DFT results

With r²SCAN, we obtain for the 99Ru nuclear gamma resonance (NGR) spectrum of tetragonal YHf<sub>2</sub>Ru<sub>3</sub> (P4/mmm, no. 123) a site-averaged isomer shift δ<sub>IS</sub> (rel. to Ru metal) of -0.12 mm/s.

Calculations on orthorhombic ScNiAl<sub>2</sub> (Cmcm, no. 63) (+1.2% [100] uniaxial strain) with PBEsol yield a reflectivity R(λ = 589 nm) of 56.02 %, a n(589 nm) of 2.917, an extinction coefficient k at 589 nm of 3.345, a n(193 nm) of 1.185 and an extinction coefficient k at 193 nm of 2.431.

Calculations on cubic Ag<sub>3</sub>Sn<sub>2</sub>Si<sub>3</sub>P<sub>6</sub> (I-43m, no. 217) with r²SCAN yield an occupation n_4d per Ag atom of 9.8, a band center ε_4d − E<sub>VBM</sub> of occupied Ag states of -5.17 eV, an occupation n_5s per Sn atom of 1.6, a band center ε_5s − E<sub>VBM</sub> of occupied Sn states of -7.18 eV, an occupation n_5p per Sn atom of 2.3 and a band center ε_5p − E<sub>VBM</sub> of occupied Sn states of -4.31 eV.

Calculations on cubic IrRhZnAl (F-43m, no. 216) with r²SCAN yield an E<sub>form</sub> of -0.77 eV atom⁻¹.

With r²SCAN, we obtain for tetragonal Mg<sub>5</sub>Au<sub>4</sub>Ge (P4/mmm, no. 123) a bulk modulus of 83 GPa.

With r2SCAN+rVV10, we obtain for orthorhombic Pb<sub>3</sub>TeO<sub>4</sub>I<sub>2</sub> (Amm2, no. 38) (remark: doubtful) a hole eff. mass (directional harmonic avg.) of 1.154 m_0.

With MACE-MPA-0+D3(BJ) (machine-learned potential), we obtain for Ta3NbCo4Ge4 (P-43m) (+1% uniaxial strain along [110]) an energy difference ΔE with respect to the unstrained lattice of 0.895 meV atom⁻¹ and a uniaxial stress (tension positive) of 1.904 GPa.

With r2SCAN+rVV10, we obtain for a self-localized electron in litharge (PbO) (remark: no self-trapped carrier was found) an energy gain of the trapped state over the delocalized state of 0.00 eV.

Calculations on triclinic Ca<sub>2</sub>AgCuF<sub>8</sub> (P-1, no. 2) with r²SCAN yield a bulk modulus of 64 GPa.

With r2SCAN+U, we obtain for triclinic Ca<sub>2</sub>CuPo<sub>4</sub>O<sub>10</sub>Cl<sub>2</sub> (P-1, no. 2) a closest Cu–O contact distance of 1.92 angstrom, a closest Po–O contact distance of 1.94 angstrom, a closest Ca–O contact distance of 2.26 angstrom and a closest Cu–Cl contact distance of 2.92 angstrom.

Calculations on ScAuSn(110) (F-43m) grown on Sb<sub>2</sub>S<sub>3</sub>(100) (Pnma) with r2SCAN+rVV10 with HSE06 band edges yield a valence band step from Sb<sub>2</sub>S<sub>3</sub> to ScAuSn of 0.99 eV and a conduction band step from Sb<sub>2</sub>S<sub>3</sub> to ScAuSn of -0.64 eV.

With G₀W₀@PBEsol, we obtain for D03 Ti<sub>3</sub>Nb (start: PBEsol) a PBEsol+G0W0 quasiparticle lifetime of electrons 2 eV above the Fermi level of 3.36 fs, an inelastic mean free path λ for electrons at 2 eV from one-shot GW with a PBEsol starting point of 1.5 nm, a hole lifetime at 2 eV (G0W0 on PBEsol) of 2.2 fs, a hole inelastic mean free path at 2 eV (G0W0 on top of PBEsol) of 0.7 nm and an inelastic mean free path λ for electrons at 5 eV from one-shot GW with a PBEsol starting point of 0.5 nm.

With r²SCAN, we obtain for monoclinic Co<sub>3</sub>NiAlSi<sub>3</sub> (P2<sub>1</sub>, no. 4) a net spin moment of 0.00 μ_B/atom.

Calculations on a L12 ZrRh<sub>3</sub>(221) slab with r²SCAN yield an electron work function of 4.22 eV.

With HSE06, we obtain for trigonal KPbMnBr<sub>6</sub> (P-31c, no. 163) a calculated minimum direct band gap of 0.90 eV and a calculated E<sub>g</sub> (with SOC) of 0.54 eV.

With r2SCAN with HSE06 band edges, we obtain for Ba on Cs's site in CsOH·2H2O (Pca21) (site 4a at 0.15 0.4 0.39, in the growth that favours it most) (remark: further charges may be stable) a ΔE<sub>f</sub>(q = +1) with the Fermi energy at the VBM of -2.50 eV, a ΔE<sub>f</sub>(q = 0) with the Fermi energy at the VBM of 2.70 eV and a ΔE<sub>f</sub>(q = -1) with the Fermi energy at the VBM of 9.83 eV.

With r2SCAN + SOC, we obtain for n-type carriers in triclinic Na<sub>4</sub>P<sub>4</sub>O<sub>12</sub>·4H<sub>2</sub>O (P-1, no. 2) a peak relaxation-time-normalized power factor at 300 K of 3.1 ×10¹⁰ W/(m K² s), a peak relaxation-time-normalized power factor at 600 K of 8.6 ×10¹⁰ W/(m K² s) and a peak relaxation-time-normalized power factor at 900 K of 15 ×10¹⁰ W/(m K² s).

With HSE06, we obtain for antimony-site tellurium in monoclinic ScSbSe<sub>3</sub> (P2<sub>1</sub>/m, no. 11) a charge-state transition level (+1/−1) referenced to the VBM of 0.34 eV and a charge-state transition level (+1/−1) under the CBM of 0.79 eV.

With r²SCAN, we obtain for BaYON (Pca21) an E<sub>form</sub> of -2.22 eV atom⁻¹.

Calculations on the calcium–germanium anti-site defect pair in olivine-type Ca<sub>2</sub>GeO<sub>4</sub> (charge: 0) with r²SCAN yield a defect formation energy E<sub>form</sub> of a closely spaced antisite pair of 3.90 eV.

Calculations on a hexagonal TiCo<sub>6</sub>Si<sub>6</sub>(10-11) slab (P6/mmm, no. 191) (7.3 Å thick film) with MACE-MPA-0 (machine-learned potential) yield a specific surface energy of 2.05 J m⁻².

With r2SCAN+rVV10, we obtain for linarite (PbCu(SO<sub>4</sub>)(OH)<sub>2</sub>) an E<sub>form</sub> of -1.32 eV atom⁻¹.

With r²SCAN, we obtain for Zr2Ru3Sb2 (R3m) (at 600 K) a lattice component of thermal conductivity (κ<sub>l</sub>) of 5.6 W/(m·K), a κ<sub>L</sub> (isotopically pure) of 5.8 W/(m·K), a polycrystalline lattice thermal conductivity (100 nm grain size) of 4.4 W/(m·K), a lattice thermal diffusivity of 2.5 mm²/s, a heat capacity at constant volume (C<sub>v</sub>) of 2.22 MJ/(m³ K) and a heat-capacity-weighted relative anharmonic linewidth (% of phonon frequency) of 0.86.

With MACE-MPA-0 (machine-learned potential), we obtain for tetragonal Mo2B (I4/mcm) (-1.5% biaxial strain in the (100) plane) an energy difference ΔE with respect to the unstrained lattice of 8.932 meV atom⁻¹ and an avg. in-plane stress (+ = tension) of -8.218 GPa.

Calculations on tetragonal La<sub>2</sub>Pt<sub>4</sub>GaP<sub>3</sub> (P-4m2, no. 115) with r²SCAN yield an average Bader charge of La of 1.65 e, an average Bader charge of Pt of -0.77 e, an average Bader charge of Ga of 0.53 e and an average Bader charge of P of -0.25 e.

With r2SCAN+D3(BJ), we obtain for tetragonal C<sub>2</sub>HgN<sub>2</sub> (I-42d, no. 122) an average electron effective mass of 1.24 m_0.

With r2SCAN+rVV10, we obtain for orthorhombic MgGe<sub>2</sub>Te<sub>3</sub> (Immm, no. 71) a hull distance of 61 meV atom⁻¹, a cohesion energy of 3.24 eV atom⁻¹, a ρ<sub>calc</sub> of 5.82 g/cm^3 and a formation energy per atom including spin-orbit coupling of -0.320 eV atom⁻¹.

Calculations on tetragonal ZrNi<sub>6</sub>Al (P4/mmm, no. 123) (under 4 GPa pressure) with PBEsol yield a calculated band gap of 0.00 eV.

With r²SCAN, we obtain for PbGaTeO6 (P-31c) a 6s-projected local density of states at the Fermi level per eV per lead atom of 0.69, a 6p-projected local density of states at the Fermi level per eV per lead atom of 0.016, a 4s-projected local density of states at the Fermi level per eV per gallium atom of 0.006, a 4p-projected local density of states at the Fermi level per eV per gallium atom of 0.022, a 5s-projected local density of states at the Fermi level per eV per tellurium atom of 0.010 and a 5p-projected local density of states at the Fermi level per eV per tellurium atom of 0.024.

Calculations on orthorhombic MnNiP (Pnma, no. 62) with r²SCAN yield a rigidity modulus of 76.0 GPa, an elastic modulus (E) of 192 GPa, a ν of 0.27, a ρ<sub>calc</sub> of 6.72 g/cm^3, a K of 136 GPa and a universal anisotropy factor A<sub>U</sub> of 0.11.

With PBEsol, we obtain for CdHgS2 (P3m1) (-1.2% biaxial strain in the (0001) plane) a cell volume per atom of 24.8 Å^3/atom.

Calculations on tetragonal Hf<sub>2</sub>Rh<sub>9</sub>Sn (P4/mmm, no. 123) with r²SCAN yield a bulk modulus of 233 GPa.